At the r2SCAN level, CaIr2Al5 (Immm) shows an interband contribution to ε_2 at 3 eV of 11 and an interband contribution to ε_2 at 5 eV of 7.9.